Calculated properties

[r²SCAN + SOC] NaGaO2 (Pna21), electrons: Seebeck coefficient at 600 K and a carrier concentration of 1e+18 cm⁻³ = -456 μV K⁻¹, Seebeck coefficient at 600 K and a carrier concentration of 1e+19 cm⁻³ = -262 μV K⁻¹, Seebeck coefficient at 600 K and a carrier concentration of 1e+20 cm⁻³ = -99 μV K⁻¹
[HSE06] P2PtS6 (C2, #5), As dopant on a S site, site 4c at 0.24 0.16 0.24: (0/+) donor level above the valence band = 0.47 eV, (0/+) donor level below the conduction band = 1.44 eV